DFT results

Q: What does LDA give for CdI2-type HfS2?
A: The unit cell volume (Z = 1) is 61.76 Å³ and the volume per atom is 20.59 Å³.